Computed values

At the r²SCAN with HSE06 band edges level, a magnesium monovacancy in ordered Mg0.5Zn0.5O [R-3m] shows a N_unpaired (q = -1) of 1 and a N_unpaired (q = -2) of 0.00.